Simulation summary

When tetragonal Cu2 O2 Sr1 (space group I41/amd) is calculated with vdW-DF2, the unit cell volume (20 atoms) is 323.8 Å³.
When tetragonal Mn1 O6 Se1 Sr2 (space group I4/m) is calculated with vdW-DF2 (remark: not the ground state), the unit cell volume (Z = 2) is 257.2 Å³ and the volume per atom is 12.86 Å³.
We ran SCAN+rVV10 on cubic Al1 Cs1 H4 (space group F-43m) and found that its unit cell volume (Z = 4) is 484.1 Å³.
When hexagonal Hf1 Ni2 Sb1 (space group P63/mmc) is calculated with DFT-PBEsol, the unit cell volume (Z = 2) is 122.5 Å³.